Computed values

At the r2SCAN level, La<sub>3</sub>Al<sub>2</sub>Si<sub>4</sub> in No. 12 (remark: metallic, and in good metals electrons carry most of the heat) shows a Pugh ratio (K/G) of 1.65, a longitudinal speed of sound of 5.54 km s⁻¹, a transverse sound velocity of 3.21 km s⁻¹, an average speed of sound of 3.56 km s⁻¹, a Debye characteristic temperature of 375 K and an amorphous limit of the lattice thermal conductivity of 0.83 W/m·K. At the r2SCAN level, Pd2InGa2 in P-3m1 (remark: metallic, and in good metals electrons carry most of the heat) shows a Pugh ratio (K/G) of 3.12, a longitudinal speed of sound of 4.19 km s⁻¹, a transverse sound velocity of 1.98 km s⁻¹, an average speed of sound of 2.23 km s⁻¹, a Debye characteristic temperature of 255 K and an amorphous limit of the lattice thermal conductivity of 0.67 W/m·K. According to r²SCAN+U, calcite-type FeBO3 in R-3c has a Pugh ratio (K/G) of 1.89, a longitudinal speed of sound of 8.89 km s⁻¹, a transverse sound velocity of 4.95 km s⁻¹, an average speed of sound of 5.51 km s⁻¹, a Debye characteristic temperature of 789 K and an amorphous limit of the lattice thermal conductivity of 2.4 W/m·K. Experiment gives it a longitudinal speed of sound of 9.385 km/s (trigonal, 298 K, Hill average from measured single-crystal stiffnesses, Brillouin scattering), a transverse speed of sound of 5.186 km/s (trigonal, 298 K, Hill average of single-crystal stiffnesses, Brillouin scattering) and a Debye temperature of 830.2 K (single crystal, 298 K, from elastic constants, Hill average from single-crystal elastic constants, Brillouin scattering). According to r2SCAN, Tb(SO4)F·H2O in P21/c has a Pugh ratio (K/G) of 1.74, a longitudinal speed of sound of 4.91 km s⁻¹, a transverse sound velocity of 2.80 km s⁻¹, an average speed of sound of 3.11 km s⁻¹, a Debye characteristic temperature of 423 K and an amorphous limit of the lattice thermal conductivity of 1.2 W/m·K. According to r2SCAN, MnPt<sub>6</sub>Sn in No. 123 (remark: metallic, and in good metals electrons carry most of the heat) has a Pugh ratio (K/G) of 3.13, a longitudinal speed of sound of 4.21 km s⁻¹, a transverse sound velocity of 1.99 km s⁻¹, an average speed of sound of 2.24 km s⁻¹, a Debye characteristic temperature of 267 K and an amorphous limit of the lattice thermal conductivity of 0.73 W/m·K. At the r2SCAN level, MgTaNbO<sub>6</sub> in No. 18 shows a Pugh ratio (K/G) of 1.91, a longitudinal speed of sound of 6.36 km s⁻¹, a transverse sound velocity of 3.53 km s⁻¹, an average speed of sound of 3.93 km s⁻¹, a Debye characteristic temperature of 521 K and an amorphous limit of the lattice thermal conductivity of 1.5 W/m·K. According to r2SCAN, La<sub>5</sub>Ag<sub>4</sub>Zn in No. 123 (remark: metallic, and in good metals electrons carry most of the heat) has a Pugh ratio (K/G) of 2.70, a longitudinal speed of sound of 3.34 km s⁻¹, a transverse sound velocity of 1.66 km s⁻¹, an average speed of sound of 1.86 km s⁻¹, a Debye characteristic temperature of 184 K and an amorphous limit of the lattice thermal conductivity of 0.41 W/m·K. According to r2SCAN, Y<sub>2</sub>Pt<sub>2</sub>Ga in No. 15 (remark: metallic, and in good metals electrons carry most of the heat) has a Pugh ratio (K/G) of 2.99, a longitudinal speed of sound of 4.02 km s⁻¹, a transverse sound velocity of 1.93 km s⁻¹, an average speed of sound of 2.17 km s⁻¹, a Debye characteristic temperature of 236 K and an amorphous limit of the lattice thermal conductivity of 0.58 W/m·K. According to r2SCAN, LaSc<sub>2</sub>Ga<sub>4</sub> in No. 71 (remark: metallic, and in good metals electrons carry most of the heat) has a Pugh ratio (K/G) of 1.47, a longitudinal speed of sound of 5.15 km s⁻¹, a transverse sound velocity of 3.08 km s⁻¹, an average speed of sound of 3.41 km s⁻¹, a Debye characteristic temperature of 363 K and an amorphous limit of the lattice thermal conductivity of 0.81 W/m·K. At the r²SCAN+rVV10 level, C<sub>17</sub>H<sub>15</sub>NO<sub>4</sub> in No. 1 shows a Pugh ratio (K/G) of 2.96, a longitudinal speed of sound of 3.64 km s⁻¹, a transverse sound velocity of 1.76 km s⁻¹, an average speed of sound of 1.97 km s⁻¹, a Debye characteristic temperature of 281 K and an amorphous limit of the lattice thermal conductivity of 0.91 W/m·K. At the r2SCAN level, La<sub>2</sub>MgGa<sub>6</sub> in No. 164 (remark: metallic, and in good metals electrons carry most of the heat) shows a Pugh ratio (K/G) of 1.50, a longitudinal speed of sound of 4.51 km s⁻¹, a transverse sound velocity of 2.68 km s⁻¹, an average speed of sound of 2.97 km s⁻¹, a Debye characteristic temperature of 319 K and an amorphous limit of the lattice thermal conductivity of 0.72 W/m·K. At the r2SCAN level, La<sub>2</sub>Ru<sub>2</sub>Sn<sub>2</sub>C in No. 12 (remark: metallic, and in good metals electrons carry most of the heat) shows a Pugh ratio (K/G) of 2.13, a longitudinal speed of sound of 4.30 km s⁻¹, a transverse sound velocity of 2.31 km s⁻¹, an average speed of sound of 2.58 km s⁻¹, a Debye characteristic temperature of 273 K and an amorphous limit of the lattice thermal conductivity of 0.63 W/m·K.